Simulation summary

CH/Mo0.75W0.25Se2 vdW heterojunction by r2SCAN+rVV10 -> binding energy 15.1 meV/Å², spacing 2.84 Å, interface dipole -0.0850 eV
cubic Mn2MoGe (space group Fm-3m, No. 225), double counting: fixed, bands: pbesol, kelvin: 600 by PBEsol+DMFT at 600 K with a fixed double counting, paramagnetic -> paramagnet's gap by DMFT 0.0 eV, mass enhancement by DMFT 1.32, electronic heat capacity coefficient γ by DMFT, per formula unit 5.8 mJ/(mol K²), paramagnet's largest lasting local moment along one axis by DMFT 0.19 μB, largest instantaneous local moment along one axis by DMFT 1.89 μB